Crystal  Space group  Functional  Remark  Result
amorphous Al63Si37 oxynitride with 50% N  -  r²SCAN+rVV10  a learned potential made the glass  density ρ 3.06 g/cm³
cubic La3GdO  Pm-3m, cubic  r2SCAN  -  density ρ 6.94 g/cm³; cohesive energy (E_coh) 4.96 eV/atom; D(EF) 0.79 per eV per atom
γ-Pb3V2O8  -  r2SCAN  -  density ρ 7.49 g/cm³
amorphous In90Si10 oxide  -  r²SCAN+rVV10  a learned potential made the glass  density ρ 6.47 g/cm³
orthorhombic Ba2CdZrO5  Ima2, orthorhombic  r2SCAN  -  density ρ 6.09 g/cm³; energy above the convex hull of competing phases 51 meV per atom; cohesive energy (E_coh) 5.64 eV/atom
amorphous (HfO2)0.63(Al2O3)0.233(La2O3)0.137  -  r²SCAN+rVV10  a learned potential made the glass  density ρ 6.994 g/cm³; modulus of elasticity in tension 124.116 GPa; mean coordination of the cations 5.905; average bond length 2.124 Å; per-atom formation energy -3.587 eV/atom
YSbSe4  P21/c  r²SCAN+rVV10  -  density ρ 6.06 g/cm³; energy above the convex hull of competing phases 69 meV per atom; cohesive energy (E_coh) 3.97 eV/atom
triclinic KMoO2  P-1, triclinic  r2SCAN  -  density ρ 5.32 g/cm³; energy above the convex hull of competing phases 247 meV per atom; cohesive energy (E_coh) 4.79 eV/atom
triclinic Ag4ZrIr3(SO4)8  P-1, triclinic  r²SCANh  -  density ρ 4.86 g/cm³; energy above the convex hull of competing phases 43 meV per atom
amorphous Co72Ta12B11Fe5  -  r2SCAN  a learned potential made the glass  density ρ 10.2 g/cm³
GaHfNBr  Pmmn  r²SCAN+rVV10  -  density ρ 6.01 g/cm³; energy above the convex hull of competing phases 194 meV per atom; cohesive energy (E_coh) 5.26 eV/atom; D(EF) 0.16 per eV per atom
amorphous (SnO2)0.78(ZnO)0.17(HfO2)0.05  -  r²SCAN+rVV10  a learned potential made the glass  density ρ 6.678 g/cm³; modulus of elasticity in tension 122.214 GPa; mean coordination of the cations 5.731; average bond length 2.063 Å; per-atom formation energy -1.826 eV/atom